DFT results

When Bi3 O36 Sc1 Ta12 (Cm) is calculated with r2SCANh, the cell volume V is 1308 Å³ and the number of formula units Z is 2.
We ran r2SCAN+rVV10 on Ag5 Au3 Hg4 P8 (P2/m) and found that its unit cell volume is 422.2 Å³, its number of formula units Z is 1 and its volume per atom is 21.11 Å³.
When Y8Rh3Si9 (Pm) is calculated with DFT-r2SCAN, the volume of the unit cell is 393.6 Å³ and the number of formula units Z is 1.
When N4 Ta1 Ti1 Zr2 (P4/mmm) is calculated with DFT-PBEsol, the cell volume is 87.04 Å³ and the number of atoms in the cell is 8.
When Cu6 Ta1 Ti2 (P6/mmm) is calculated with DFT-r2SCAN, the cell volume (9 atoms) is 118.4 Å³.
When Co2 Ni6 Pt1 (C2/m) is calculated with MACE-MPA-0 (machine-learned potential), the unit-cell volume is 208.3 Å³ and the number of atoms in the cell is 18.
We ran MACE-MPA-0+D3(BJ) (machine-learned potential) on Mg1 S2 Sc2 Se2 (C2) and found that its cell volume (14 atoms) is 367.3 Å³.
When Ir2 Nb1 Ru1 (Cmcm) is calculated with DFT-PBEsol, the unit cell volume is 231.9 Å³ and the number of formula units Z is 4.
When Mg1 Pd2 Sn2 (P-3m1) is calculated with DFT-PBEsol, the unit cell volume is 97.05 Å³, the number of atoms in the cell is 5 and the volume per atom is 19.41 Å³.
When Ge1 S2 Sn4 Te3 (I4/mmm) is calculated with PET-MAD-S 1.6 (machine-learned potential), the conventional cell volume is 568.0 Å³ and the number of atoms in the cell is 20.
We ran DFT-r2SCAN on Cd3 Sn1 Te4 (P4/mmm) and found that its volume of the unit cell is 232.8 Å³, its number of formula units Z is 1 and its volume per atom is 29.10 Å³.
We ran PBE+D3(BJ) on Nb1 Se2 (P6_3/mmc) and found that its unit cell volume (Z = 2) is 123.0 Å³ and its volume per atom is 20.50 Å³.
When Ni1 Pd1 Si1 (P4/nmm) is calculated with DFT-HSE06, the unit cell volume is 74.74 Å³, the number of atoms in the cell is 6 and the volume per atom is 12.46 Å³.
When Cd1 Hg1 Se1 Te1 (P3m1) is calculated with Stillinger-Weber (force field), the volume of the unit cell (4 atoms) is 122.7 Å³.
When ordered Sn0.25Si0.75 (R3m) is calculated with MACE-MPA-0 (machine-learned potential), the unit-cell volume (hexagonal axes, 12 atoms) is 287.6 Å³ and the volume per atom is 23.97 Å³.
We ran LAK on Mn1 Pd1 (Pm-3m) (remark: not the ground state) and found that its conventional cell volume (2 atoms) is 32.06 Å³.